DFT results

r2SCAN with HSE06 band edges run on yttrium zinc nitride YZn₃N₃ (P6₃/mmc), C atom occupying a N lattice site, 4f site at fractional coordinates 1/3, 2/3, 0.08, in equilibrium with the competing phases the host would decompose into finished: defect formation energy E^f for a mid-gap Fermi level = 3.00 eV
r2SCAN+rVV10 run on Sr₃NAt₃ (C2/m) finished: energy above the ground-state hull = 0.0 meV/atom, crystal density = 5.73 g/cm^3, ΔH_f (incl. SOC) = -1.336 eV per atom
r2SCAN+rVV10 with HSE06 band edges run on Pt₂Si(101)/Ta₃N₅(023) (remark: this method failed a lab check: a barrier's change between two metals on one substrate) finished: φ_Bn = 0.21 eV, φ_Bp = 2.02 eV
r2SCAN+rVV10 run on rubidium lead gold sulfide RbPbAuS₂ (Cmme) finished: CBM effective mass = 0.39 mₑ
r²SCAN run on scandium nitride Sc₃N₂ (P-3m1) finished: Sc 3d orbital occupancy per atom = 1.6, centre of gravity of the occupied Sc 3d states with respect to the Fermi energy = -2.86 eV, N 2p orbital occupancy per atom = 4.2, centre of gravity of the occupied N 2p states with respect to the Fermi energy = -4.26 eV
r2SCAN with HSE06 band edges run on Ca₃SbBO₃ (P6₃/mmc), Tm atom occupying a Ca lattice site, 2b lattice site, (x, y, z) = (0, 0, 0.25), growth limit where this defect forms most easily (remark: further charges may be stable) finished: defect formation energy E^f for a mid-gap Fermi level = 0.90 eV
HSE06 run on 3R-AgNiO2 (R-3m) finished: theoretical minimum vertical gap between the valence and conduction bands = 0.73 eV
r2SCAN+DMFT at 600 K with a fixed double counting run on silver copper oxide Ag₃Cu₄O₈ (C2/m), double counting: fixed, bands: r2scan, kelvin: 600 finished: magnetic-ion character at the poorer band edge in DMFT, set to 0 if gapless or if a wide band determines the gap = 0.00 %
HSE06 run on Ba(BF₄)₂ (barium tetrafluoroborate) (C2/m) finished: electronic dielectric constant = 1.97, optical refractive index = 1.41, double refraction = 0.015, below-gap reflectance = 0.028, electronic polarizability = 8.11 Å³ per formula unit
r2SCAN+rVV10 run on lanthanum yttrium antimonide La₂YSb₃ (C2/m) finished: ħω_p = 1.40 eV, √⟨v_F²⟩ = 5.14 ×10⁵ m/s, resistivity–mean free path product (ρλ) = 132 ×10⁻¹⁶ Ω m², minimum plasma frequency = 1.39 eV, maximum Drude plasma frequency = 1.41 eV, ρ × λ (best axis) = 130 ×10⁻¹⁶ Ω m²
r2SCAN+rVV10 run on magnesium beryllium tin arsenide MgBeSn₂As₄ (I-4) finished: mean Bader atomic volume of magnesium = 6.9 Å3, mean Bader atomic volume of beryllium = 2.8 Å3, mean Bader atomic volume of tin = 24.6 Å3, mean Bader atomic volume of arsenic = 34.4 Å3
r2SCAN+rVV10 run on MgB₂(10-11) on top of SiC(110) (F-43m) finished: shortest interfacial contact distance = 1.75 angstrom, interface dipole barrier = -0.84 eV
r2SCAN+rVV10 run on amorphous As18Ge14Ga6Se62 (remark: a learned potential made the glass) finished: ion-clamped dielectric constant = 7.14, static dielectric constant κ = 11.1
GAM run on IrCu₈ intermetallic (I4/mmm) finished: density of electronic states g(E) within roughly 0.2 eV on either side of the Fermi level = 0.429 states/eV per atom
r²SCAN run on rubidium nickel palladium sulfide Rb₂Ni₂PdS₄ (Fmmm) finished: magnitude of the Ni quadrupole coupling constant = 47.4 MHz, highest nuclear quadrupole resonance frequency of nickel = 24.5 MHz, V_zz at the S nucleus = -2.31 ×10²¹ V/m², S-site field-gradient asymmetry parameter = 0.92, magnitude of the S quadrupole coupling constant = 3.88 MHz, highest nuclear quadrupole resonance frequency of sulfur = 2.19 MHz
r²SCAN run on Ni₄PdPt₅ intermetallic (Pmmm) finished: net magnetization = 0.50 T, spin polarization P at the Fermi energy = -56 %
r²SCAN run on CaSF (Cmce) finished: root-mean-square displacement of Ca along one axis at 0 K = 0.050 angstrom, root-mean-square displacement of S along one axis at 0 K = 0.054 angstrom, root-mean-square displacement of F along one axis at 0 K = 0.064 angstrom
r²SCAN run on Pb₃ZnSe₂Te₂ (Pmm2), at the lattice parameters of Hg₃ZnSe₂Te₂ finished: density of electronic states g(E) within roughly 0.2 eV on either side of the Fermi level = 0.330 states/eV per atom
r²SCAN run on LaPoF (P6₃/mmc) finished: V_zz at the La nucleus = 9.30 ×10²¹ V/m², La-site field-gradient asymmetry parameter = 0.00, magnitude of the La quadrupole coupling constant = 46.3 MHz, highest nuclear quadrupole resonance frequency of lanthanum = 9.92 MHz, V_zz at the Po nucleus = 20.4 ×10²¹ V/m², Po-site field-gradient asymmetry parameter = 0.00
r²SCAN run on AlWN3 (R-3) finished: crystal density = 8.20 g/cm^3, E_hull (compound itself excluded from the hull) = 174 meV/atom, cohesive energy = 5.95 eV per atom
r²SCAN run on ZrAu₄Zn₃ intermetallic (R-3m) finished: B_0 = 130 GPa
HSE06 run on (11-20) alpha-trisilicon tetranitride surface (P31c), terminated by half a plane of N, with Si beneath, from the bulk band edges finished: surface ionisation energy = 8.85 eV
r2SCAN+rVV10 run on P63/mmc MoS2(0001) on P212121 BaGeO3(001) finished: interface separation energy = 0.342 J/m², shortest interfacial contact distance = 3.01 angstrom, interface dipole barrier = 0.460 eV
r²SCAN run on barium strontium uranium oxide Ba₂SrUO₆ (Fm-3m) finished: mean Bader atomic volume of barium = 26.2 Å3, mean Bader atomic volume of strontium = 15.1 Å3, mean Bader atomic volume of uranium = 13.7 Å3, mean Bader atomic volume of oxygen = 16.0 Å3
PET-OMAD-S (machine-learned potential) run on SrTiIr (P4/nmm) (remark: doubtful: it relaxed to a cell whose proportions differ from the given one's by over 8%) finished: average volume per atom = 23.9 Å³/atom
SevenNet-l3i5 (machine-learned potential) run on ordered BiSb₂O₄Br₀.₅Cl₀.₅ (I4/mmm) finished: B_0 = 54 GPa
r2SCANh run on ScB₃O₆ (C2) finished: electronic dielectric constant = 2.67, wavenumber of the lowest optical phonon at the Γ point = 155 cm^-1, highest phonon frequency at Γ with the non-analytical term correction = 1601 cm^-1
HSE06 run on sodium thallium indium oxide Na₃Tl₂InO₆ (C2/m) finished: theoretical minimum vertical gap between the valence and conduction bands = 2.32 eV, theoretical band gap including spin-orbit coupling = 2.20 eV, theoretical direct band gap with SOC = 2.29 eV
r2SCAN+rVV10 with HSE06 band edges run on monolayer Bi2Se3 on Ti3C2Cl2 (remark: this method failed a lab check: a barrier's change between two contacts, against spectra) finished: φ_Bp = 1.546 eV
r2SCAN+rVV10 run on TeO₂F₂ (P4/mmm) finished: energy above the ground-state hull = 133 meV/atom, cohesive energy = 3.44 eV per atom, crystal density = 3.66 g/cm^3, ΔH_f (incl. SOC) = -1.431 eV per atom
r²SCAN run on CaPt₂Al₉ intermetallic (I4₁/amd) finished: average volume per atom = 16.9 Å³/atom
r²SCAN run on Pb2Rh2O7 (Fd-3m) finished: distance between the nearest rhodium and oxygen atoms = 1.99 angstrom, distance between the nearest lead and oxygen atoms = 2.20 angstrom